Calculated properties

HSE06 predicts that Y8Al3AsO19 (P21) has a computed electronic band gap of 5.70 eV.

HSE06 predicts that SrCu2SnGeTe4 (Cm) has a computed electronic band gap of 0.55 eV.

evGW@r²SCAN gives ordered CsCuTe0.75Se0.25 (Cm) (under uniaxial strain of -4.5% in the [100] direction) a computed electronic band gap of 2.42 eV.

HSE06 gives MgHg2Se3 (Cc) a computed electronic band gap of 1.05 eV.

HISS predicts that MgCdSe2 (P-4m2) (+1.5% biaxial strain in the (100) plane, other dimensions held) has a computed electronic band gap of 2.60 eV.

r²SCAN+rVV10 predicts that K2CuAsCl6 (C2) has a computed electronic band gap of 1.18 eV.

HSE06 gives Sr3PBr3 (Pm-3m) a computed electronic band gap of 2.32 eV.

evGW0@PBEsol gives YAl2InN4 (P2/m) a computed electronic band gap of 2.37 eV.